Computed values

Calculations on C32H24N2O14Rh2 (space group P-1) with r2SCAN+rVV10 yield a volume of the conventional unit cell of 791.8 Å³, a number of formula units Z of 1 and a volume per atom of 10.70 Å³.
Calculations on BaSrZrPbO6 (space group F-43m) with LAK yield a volume of the conventional unit cell of 615.2 Å³, a number of formula units Z of 4 and a volume per atom of 15.38 Å³.